Calculated properties

Formula, Space group, Theory, Mass per unit volume [g/cm³], Energy relative to competing phases [meV per atom], Cohesive energy [eV/atom], Density of states at the Fermi level [per eV per atom]
Ta5N3, "Cm, monoclinic", r2SCAN, 15.12, 52, 7.83, 0.27